DFT results

VAu2 [No. 71], (011)-oriented surface, outermost layer half a plane of V, subsurface Au by r²SCAN → surface energy per unit area 1.8 J/m²
YAuSnS3 [No. 63] by HSE06 → calculated E_gap 1.4 eV
RbCdBiF6 [No. 149] by HSE06 → calculated E_gap 6.0 eV
Ba2LaYSe4 [No. 10] by r2SCAN+rVV10 → Ba 5d projected DOS at the Fermi level (states/eV per Ba atom) 0.53, La 5d projected DOS at the Fermi level (states/eV per La atom) 0.84, La 4f projected DOS at the Fermi level (states/eV per La atom) 0.14, Y 4d projected DOS at the Fermi level (states/eV per Y atom) 0.79, Se 4p projected DOS at the Fermi level (states/eV per Se atom) 0.052
BaSi(PO4)2 [No. 12], Si self-interstitial by HSE06 (remark: further charges may be stable) → (+4/+2) level relative to the valence band maximum 2.61 eV, (+4/+2) level's depth below the conduction band minimum 4.79 eV, (+2/0) level relative to the valence band maximum 3.59 eV, (+2/0) level's depth below the conduction band minimum 3.80 eV, (0/-2) level relative to the valence band maximum 5.68 eV, (0/-2) level's depth below the conduction band minimum 1.72 eV
Au2CuGa [No. 225] by r²SCAN → volume per atom 15 A^3/atom
RhSeF [No. 156] by HSE06 → high-frequency dielectric constant 7.87, refr. index 2.81, optical anisotropy Δn 1.083, below-gap reflectance 0.225, high-frequency polarizability α∞ 8.02 Å³ per formula unit
Y2Pd2Si3 [No. 63] by r²SCAN → reflectivity at 450 nm 45 %, reflectivity at 550 nm 48 %, reflectivity at 633 nm 49 %, reflectivity at 650 nm 49 %
RbK2Au3P2 [R-3m] by r2SCAN+rVV10 → E_form -0.6 eV/atom
Na4Ni5(PO4)2(P2O7)2 [No. 14] by r2SCAN+U → volume per atom 11 A^3/atom
HgSiSe [No. 11] by PBEsol → crystallographic density Dx 7.745 g/cm³, average nearest-neighbor distance ⟨dNN⟩ 2.565 Å, length of lattice vector a 3.790 Å, cell parameter along the b axis 3.790 Å, unit-cell parameter c 9.183 Å, β angle of the conventional unit cell 90.03 deg
Ca5In2 [No. 166] by r²SCAN → absorptive part of the interband relative permittivity at 0.5 eV 25, absorptive part of the interband relative permittivity at 0.75 eV 28, absorptive part of the interband relative permittivity at 1 eV 27, absorptive part of the interband relative permittivity at 1.25 eV 27, absorptive part of the interband relative permittivity at 1.5 eV 20, absorptive part of the interband relative permittivity at 2 eV 14
C14H12CdO7 [No. 46] by r2SCAN+rVV10 → hole effective mass along [001] 13 m0
SrLaAg3 [Cmcm] by r²SCAN → local magnetic moment on La 0.16 μB
SrCu2O3 [No. 65] by PBEsol → volume per atom 13 A^3/atom
Fe3Ga [No. 71], uniaxial strain ε = +2% along [010] by HSE06 → lowest ω_opt(Γ) (< 0 if imaginary) 119.5 cm^-1
BiHfCl7 [Pmc21], (100) surface by r2SCAN+rVV10 → surface energy per unit area 0.1 J/m²
Zr3S [No. 82] by r²SCAN → ⟨q_Bader⟩(Zr) 0.57 e, ⟨q_Bader⟩(S) -1.71 e
PtSnS [No. 29], (120)-oriented surface, outermost layer Pt, subsurface Sn2S2, from the bulk band edges by r²SCAN → conduction band minimum below the vacuum level 4.5 eV
MnGaGe [No. 129], treated as non-magnetic by AM05 (remark: doubtful: it includes the strain energy of another functional's geometry) → total energy relative to the ferromagnetically initialized calculation -6.04 meV per Mn atom
Ra2Ag5CmS6 [C2/m] by HSE06 → calculated Eg (direct) 2.25 eV, calculated SOC-corrected band gap 2.24 eV
MgAg6Al [No. 187] by r²SCAN → real dielectric function ε1(633 nm) -20, imaginary part of the dielectric function at 633 nm 7.1
CaPtAl [Pnma] by r²SCAN → ⟨q_Bader⟩(Ca) 1.37 e, ⟨q_Bader⟩(Pt) -2.87 e, ⟨q_Bader⟩(Al) 1.50 e
Sr5Ga2Ge [No. 140] by r²SCAN → ωp 1.74 eV, rms electron group velocity at EF 2.84 ×10⁵ m/s, ρ0λ product 53.4 ×10⁻¹⁶ Ω m², smallest principal plasma frequency 1.05 eV, ωp,max 2.00 eV, product of bulk resistivity and mean free path (ρ0λ) along the optimal axis 41.9 ×10⁻¹⁶ Ω m²